[PET-MAD-S 1.6 (machine-learned potential)] orthorhombic ordered Cd0.2Hg0.8Se0.6S0.2Te0.2 (space group C222_1, #20): formation energy = -0.33 eV/atom
[PET-MAD-S 1.6+D3(BJ) (machine-learned potential)] monoclinic PbSnK2F6 (space group Pm, #6): formation energy = -2.72 eV/atom
[r2SCAN+rVV10] monoclinic C10H10N2O4 (space group P2_1/c, #14): formation energy = -0.24 eV/atom
[rev-vdW-DF2] AlB2N2As (space group Fmm2): formation energy = -0.56 eV/atom
[r2SCAN+rVV10] tetragonal Ag3GeTe4 (space group I-42m, #121): formation energy = -0.04 eV/atom
[RPA@r2SCAN] hexagonal Re9CN2 (space group P-62m, #189): formation energy = -0.04 eV/atom
[r²SCAN] ScTiNi (space group Pnma): formation energy = -0.35 eV/atom
[r²SCAN] orthorhombic CuTiSi (space group Pnma, #62): formation energy = -0.57 eV/atom